DFT results

r²SCAN predicts that the (10-10) surface of Cu5Si (space group P-62m) (ending in CuSi over 2 Cu and, on the other side, ending in 2 Cu over 2 Cu) has a mean surface energy γ of 1.58 J/m² and a mean surface stress (fxx + fyy)/2 (tension positive) of 1.7 N/m. r²SCAN+rVV10 predicts that MnS2 (space group No. 12) has a principal EFG component Vzz at the Mn site of -0.55 ×10²¹ V/m², an electric field gradient asymmetry η at the manganese nucleus of 0.89, an unsigned quadrupole coupling constant (QCC) of Mn of 4.38 MHz, a highest pure quadrupole resonance frequency of manganese of 1.18 MHz, a principal EFG component Vzz at the S site of -2.64 ×10²¹ V/m² and an electric field gradient asymmetry η at the sulfur nucleus of 0.05. a learned potential, on slabs that it relaxed and DFT didn't gives Na2SrGeSb2(PO4)6 (space group C2/c) a ⟨γ⟩_Wulff (MLIP-relaxed slabs, not DFT-relaxed) of 0.81 J/m², a Wulff area fraction of the main facet family from slabs relaxed with a machine-learning potential but not with DFT of 40 %, a flatness of the equilibrium crystal shape from slabs relaxed with a machine-learning potential rather than DFT of 1.99, an equilibrium morphology elongation (slabs optimised with an ML potential, not with DFT) of 1.21 and an ECS sphericity from MLFF-relaxed slabs without DFT relaxation of 0.80. r²SCAN predicts that BaAg2Te2 (space group No. 62) has an E_form of -0.93 eV per atom. r²SCAN gives SrYB12 (space group No. 225) a C_abs/V of a small sphere in water (400–700 nm) of 4.9 μm²/μm³ and a C_abs/V of a small sphere in water (700–1350 nm) of 22 μm²/μm³. r²SCANh predicts that Na4Ca2Ge2ICl11 (space group P1) (middle pair) (remark: doubtful: it includes the strain energy of another functional's geometry) has a pair interaction energy E_int (negative values indicate attraction) of -0.040 eV. r²SCAN+rVV10 gives rock-salt NdTe a single-crystal elastic constant C11 of 171 GPa, a single-crystal elastic constant C12 of 13.0 GPa and a single-crystal elastic constant C44 of 8.2 GPa. r²SCAN predicts that YCo2BP (space group No. 107) has a 450 nm reflectance of 38 %, a 550 nm reflectance of 50 %, a 633 nm reflectance of 46 % and a 650 nm reflectance of 46 %. r²SCAN+rVV10 with HSE06 band edges predicts that Pm-3m HfRu(110) on Pnma YScO3(100) (remark: this method failed a lab check: a barrier's change between two metals on one substrate) has an Ec − EF at the interface of 2.16 eV and an EF − Ev at the interface of 4.14 eV. optB88-vdW predicts that HfGaS2 (space group No. 166) has a volume per atom of 24.1 Å3/atom. r²SCAN+rVV10 predicts that RbAgScBr5 (space group No. 15) has an effective mass of electrons at an angle of 2° to the normal of the ab plane of 0.86 mₑ, an electron effective mass along [010] of 2.3 mₑ and a me* at 2° from a of 2.5 mₑ. r²SCAN predicts that AgPtRhO4 (space group No. 74) has an E_form of -0.65 eV per atom.